At the DFT (r2SCAN) level, Rb2CuZnF6 (space group I4/mmm) shows an energy separation to the next valence band of the same spin of 0.39 eV. According to HSE06 with spin–orbit coupling, electron carriers in Cl1 Rh1 Te1 (space group C2/m) has a S (300 K, doping 1e+18 cm⁻³) of -580 μV K⁻¹, a S (300 K, doping 1e+19 cm⁻³) of -383 μV K⁻¹, a S (300 K, doping 1e+20 cm⁻³) of -201 μV K⁻¹ and a S (300 K, doping 1e+21 cm⁻³) of -79 μV K⁻¹. According to DFT (r2SCAN), Ca2 Cu1 P3 Zn2 (space group P63/mmc) has a single-axis rms displacement u_rms (Ca, 0 K) of 0.051 Å, a single-axis rms displacement u_rms (Cu, 0 K) of 0.045 Å, a single-axis rms displacement u_rms (Zn, 0 K) of 0.047 Å and a single-axis rms displacement u_rms (P, 0 K) of 0.049 Å. At the DFT (r2SCAN) level, sodalite-type Sr4Al6O12S shows a high-frequency dielectric constant of 2.68, an ε_ionic of 6.59, a n of 1.64, a birefringence δ of 0.000, a sub-bandgap reflectance of 0.058 and an electronic contribution to the polarizability of 34.2 Å³ per formula unit. According to DFT (r2SCAN), Mg3Pd2Au2 (space group C2/m) has a calculated band-gap energy of 0.0 eV. According to DFT (r2SCAN), Cr2 Li3 Mn1 S6 (space group C2/m) has a site-projected magnetic moment of Mn of 3.74 μB and a site-projected magnetic moment of Cr of 2.78 μB. At the DFT (r2SCAN) level, Nb5 Pt2 Ti1 (space group P-4m2) shows a DOS at the Fermi level (SOC included) of 0.80 per eV per atom and a cohesive energy per atom with spin-orbit coupling (SOC) of 6.37 eV/atom. At the r2SCAN with spin–orbit coupling level, electrons in LiAs (space group P21/c) (remark: The undoped crystal's own electrons and holes change the coefficient by 10 μV/K or more up to 10¹⁸ per cm³ at 600 K and up to 10¹⁹ at 900 K, and the second set's often at heavier doping and lower temperature too. Those values hang on the gap, and on giving electrons and holes the same relaxation time. r2SCAN usually makes a gap too narrow. HSE06 gives these bands a gap of 0.98 eV) shows a S (600 K, doping 1e+18 cm⁻³) of -571 μV K⁻¹, a S (600 K, doping 1e+19 cm⁻³) of -388 μV K⁻¹, a S (600 K, doping 1e+20 cm⁻³) of -203 μV K⁻¹ and a S (600 K, doping 1e+21 cm⁻³) of -83 μV K⁻¹. According to DFT-PBEsol, Ga2 Sb1 Se1 (space group R-3m) has a frequency of the lowest Γ-point optical mode (negative values denote imaginary frequencies) of 76.84 cm⁻¹. According to DFT (r2SCAN), Na4 O6 (space group R3c) has a volume per atom of 12 Å³/atom. According to perturbation theory (r2SCAN), ZnTe (space group F-43m) (temperature: 900, bands: hse06, carriers: electrons, doping: 19) has an electronic dielectric constant supplied to AMSET of 7.8. At the DFT (r2SCAN) level, B2 Co1 O4 (space group C2/c) (remark: not the ground state; doubtful: the run may have ended in a false, metastable or unconverged electronic or spin state; without LO-TO splitting) shows a top zone-centre optical mode of 1132 cm⁻¹. According to DFT (r2SCAN), F3 In1 K1 (space group C2/m) has a density of states effective mass for electrons of 1.1 m_0, an effective density of states in the conduction band at 300 K of 2.7e+19 per cm³, an energy offset of the second conduction band from the first of 2.36 eV, a hole effective mass of 2.3 m_0, a m_h* (DOS) of 4.7 m_0 and a N_V (300 K) of 2.5e+20 per cm³. At the DFT (r2SCAN) level, Ni1 Sc6 Te2 (space group P-62m) shows a density of 4.97 g/cm^3. According to DFT (r2SCAN), Hf1 Pd4 Sb4 Ti2 (space group I-42m) (at 600 K) has a lattice thermal conductivity along the a axis of 4.0 W/(m K), a κ_L,b of 4.0 W/(m K) and a lattice thermal conductivity along [001] of 4.1 W/(m K). At the DFT (r2SCAN) level, rhombohedral SrUO4 (at 300 K) shows a κ_L of 8.1 W/(m K), an isotopically pure lattice thermal conductivity of 8.1 W/(m K), a κ_L at 100 nm grain size of 5.8 W/(m K), a lattice heat diffusivity of 3.3 mm²/s, a constant-volume heat capacity of 2.42 MJ/(m³ K) and a heat-capacity-weighted anharmonic linewidth (% of frequency) of 1.9. According to DFT (r2SCAN), Ga8 Pd1 (space group I4/mmm) has a resistivity–mean free path product along the worst axis of 8.54 ×10⁻¹⁶ Ω m². At the r2SCAN+rVV10 level, the RbLaS2(10-14)/PtS2(0001) interface shows an ideal work of separation of 0.38 J m-2, a closest atomic contact across the interface of 3.28 Å and an interfacial dipole of -0.75 eV. At the DFT (r2SCAN) level, SrCaPd2 (space group Fm-3m) shows a reflectivity (450 nm) of 48 %, a reflectivity (550 nm) of 63 %, a reflectivity (633 nm) of 69 % and a reflectivity (650 nm) of 70 %. According to r2SCAN with HSE06 band edges, a Sn substitutional on Bi (Sn(Bi)) in Bi2 Ge1 O5 (space group Cmc21) has a zero-phonon line (ZPL) for hole capture at q = -1 of 2.21 eV, a Franck–Condon relaxation energy on hole trapping by the -1 charge state of 1.11 eV, a ⟨ħω⟩ (h⁺ capture, initial q = -1) of 42 meV, a lower bound on the Huang–Rhys factor S for hole capture in charge state -1 of 26.5, a classical energy barrier for hole capture by multiphonon emission at charge -1 of 0.27 eV and a PL band maximum ħω_max for radiative capture of a VBM hole in charge state -1 of 1.10 eV. According to DFT (r2SCAN), O3 Ra1 Ti1 (space group Pm-3m) has an energy offset between the first and second valence bands of 0.00 eV. At the HSE06 with spin–orbit coupling level, ZnxCd1−xSe (x = 0.3125)/GaP1−xSbx (x = 0.8125) (substrate: InAs(110)) (remark: this method failed a lab check: barrier for electrons) shows a conduction band offset of GaP0.1875Sb0.8125 with respect to Zn0.3125Cd0.6875Se of 0.394 eV. According to DFT (r2SCAN), F1 O2 Rb1 S1 (space group P21/m) has an ω_LO,max of 1231 cm⁻¹. According to DFT-PBEsol, SrPt6As2 (space group Pa-3) (wavelength: 532, thickness: 10) has a minimum plasma frequency over polarization directions of 1.75 eV, an ω_p,mid/ω_p,max (principal values) of 1, a spectral reflectance at 532 nm of 52 %, a LSPR quality factor −ε′/ε″ (λ = 532 nm) of 0.01, a lightness in CIE L*a*b* colour space of 78 and an a* (redness/greenness) of 0.00. At the DFT (r2SCAN) level, La5YCu6 (space group Immm) shows an imaginary part of the dielectric constant due to interband transitions at 0.5 eV of 53, an imaginary part of the dielectric constant due to interband transitions at 0.75 eV of 33, an imaginary part of the dielectric constant due to interband transitions at 1 eV of 24, an imaginary part of the dielectric constant due to interband transitions at 1.25 eV of 17, an imaginary part of the dielectric constant due to interband transitions at 1.5 eV of 14 and an imaginary part of the dielectric constant due to interband transitions at 2 eV of 13. According to r2SCAN+rVV10, BaSrZnS3 (space group Pnma) has a C11 of 91.8 GPa, a C12 of 34.9 GPa, a C13 of 37.3 GPa, a C22 of 96.5 GPa, a C23 of 24.7 GPa and a C33 of 95.5 GPa. At the DFT (r2SCAN) level, the (10-10) surface plane of As7 Nb9 Pd1 (space group P-6) (terminated by Nb over Pd and NbAs) shows an electron work function of 4.0 eV. According to r2SCAN with spin–orbit coupling, ordered Sn0.25Ge0.75S (space group Pm) (remark: The undoped crystal's own electrons and holes change the coefficient by 10 μV/K or more up to 10¹⁸ per cm³ at 900 K, and the second set's often at heavier doping and lower temperature too. Those values hang on the gap, and on giving electrons and holes the same relaxation time. r2SCAN usually makes a gap too narrow. HSE06 gives these bands a gap of 1.45 eV) has an undoped Seebeck coefficient at 600 K of -296 μV K⁻¹ and an undoped Seebeck coefficient at 900 K of -259 μV K⁻¹. At the DFT (r2SCAN) level, B3 Ni6 Pt1 (space group P21/m) shows a ⟨q_Bader⟩(Ni) of 0.14 e, a ⟨q_Bader⟩(Pt) of -0.51 e and a ⟨q_Bader⟩(B) of -0.10 e. At the DFT (r2SCAN) level, KReO4 (space group I41/a) shows an electron polaron coupling constant α of 6.90, a Frohlich coupling strength for holes of 10.1 and an effective LO phonon energy ħω_LO of 32 meV. At the r2SCAN+rVV10 level, Ag4 Sb1 Te4 (space group C2/m) shows a shortest Ag–Te distance of 2.76 Å and a shortest Sb–Te distance of 3.06 Å. According to DFT (r2SCAN), Bi2 Ir1 O6 (space group Pc) has a mean phonon frequency ⟨ω⟩ for Bi atoms of 101 cm⁻¹, a mean phonon frequency ⟨ω⟩ for Ir atoms of 186 cm⁻¹ and a mean phonon frequency ⟨ω⟩ for O atoms of 392 cm⁻¹.